Calculated properties

r²SCAN+U predicts that MnCrNbO6 in P42nm has a bulk-to-shear modulus ratio of 2.02, a longitudinal sound velocity of 8.53 km s⁻¹, a shear sound velocity of 4.66 km s⁻¹, a mean sound speed of 5.19 km s⁻¹, a θ_Debye of 710 K and a κ_ph,min of 2.1 W/m·K.
r²SCAN+D3(BJ) predicts that PtCl₃I in C2/m (biaxially strained by -1.2% in the (001) plane) has a lowest zone-centre optic mode frequency (negative when imaginary) of 55.91 cm-1.